Compound, Space group, Method, Bare conduction-electron plasma energy Ep [eV], Smallest eigenvalue of the unscreened plasma frequency tensor [eV], First (lowest) plasmon energy [eV], Plasmonic figure of merit −ε′/ε″ at 633 nm, Solar absorptance at zero transmittance [%], Visible light transmittance of a 10 nm film [%]
Rh₂HoGe₂, No. 139, r2SCAN, 4.18, 3.48, 15.39, 0.04, 44, 30
LaPd2Si, Cmcm, r2SCAN, 4.37, 4.18, 10.96, 0.28, 44, 38